DFT results

## TiNbCN (P3m1)
WC results
volume of the conventional unit cell: 42.49 Å³
number of formula units Z: 1
volume per atom: 10.62 Å³

## cubic F1 Li3 O4 S1 (P-43m)
HSE06 results
volume of the conventional unit cell (9 atoms): 91.52 Å³
volume per atom: 10.17 Å³